Computed values

Formula & Space group & Method & R2SCAN gap without the coupling [eV] \\
\hline
LaV$_{3}$O$_{9}$ & P2$_{1}$/m & r2SCAN meta-GGA & 2.93 \\